Computed values

1. tetragonal BaCr$_{2}$P$_{2}$ (I4/mmm), double counting: fixed, bands: r2scan, kelvin: 600: r2SCAN+DMFT at 600 K with a fixed double counting, paramagnetic, with an assumed rate for phonons resistivity at 600 K by DMFT 291 μΩ cm, Seebeck coefficient at 600 K by DMFT -3 μV/K